First-principles data

According to DFT-LDA, Al4As3P (P-43m) has a unit cell volume of 174.3 Å³ and a number of formula units Z of 1.